DFT results

At the r2SCAN meta-GGA level, Cs4(HSeO4)(HSO4)3 (P1) shows a S 3p orbital occupancy per atom of 1.3, an occupied S 3p band centre relative to the VBM of -5.89 eV, an O 2p orbital occupancy per atom of 4.9 and an occupied O 2p band centre relative to the VBM of -2.64 eV.

At the r2SCAN+rVV10 level, Ba6AuN2 (C2/m) shows a Ba 5p orbital occupancy per atom of 6.0, a barycentre of the filled part of the Ba 5p band referenced to the Fermi energy of -13.94 eV, an Au 5d orbital occupancy per atom of 9.9, a barycentre of the filled part of the Au 5d band referenced to the Fermi energy of -4.60 eV, a N 2p orbital occupancy per atom of 4.7 and a barycentre of the filled part of the N 2p band referenced to the Fermi energy of -1.86 eV.